We ran r2SCAN+rVV10 on BiHfSbO4S in #14 (remark: or more) and found that its hole effective mass in the heaviest direction is 50 m₀.